crystal & symmetry & system & theory & computed bandgap energy [eV] \\
\hline
ordered Hf₀.₈₇₅Ti₀.₁₂₅O₂ & No. 1 & - & HSE06 hybrid DFT & 4.90 \\
CoIr₂Se₄ & No. 227 & - & HSE06 hybrid DFT & 1.26 \\
Cu6SnGe & P-6m2 & - & HSE06 hybrid DFT & 0.00 \\
Hf4TiN5 & I4/m & (110) surface, 10.0 Å film & HSE06 hybrid DFT & 0.00 \\
ordered Si₀.₅Sn₀.₅ & No. 186 & -0.5% biaxial strain in the (0001) plane & HSE06 hybrid DFT & 0.99 \\
CaAl₂Te₄ & No. 97 & (100)-oriented surface, 4.0 Å film & HSE06 hybrid DFT & 2.82 \\
BaSrCdSb₂ & No. 36 & - & r2SCAN meta-GGA & 0.85 \\
Sc₃RhNi₂ & No. 123 & - & WC & 0.00 \\
CuAl31As31I & R3m & - & r²SCANh & 1.59 \\
LiLuTi₂O₆ & No. 146 & - & HSE06 hybrid DFT & 5.34 \\